vdW-DF3-opt2 predicts that ScTiNi4Al2 intermetallic [P4/mmm] has a calculated band gap of 0.00 eV.